First-principles data

| crystal | space group | theory | remark | magnetic moment [μB per formula unit] |
|---|---|---|---|---|
| P3O7 | Cc, no. 9 | r2SCAN+rVV10 | - | 0.00 |
| half-Heusler YPdBi | F-43m | r2SCAN+rVV10 | - | 0.00 |
| MnPdPt3Zn3 | Pmmm, no. 47 | r2SCAN+rVV10 | another spin order may be lower | 4.61 |
| Y3Sc4Pb3C2 | I4/mmm | r2SCAN | - | 0.00 |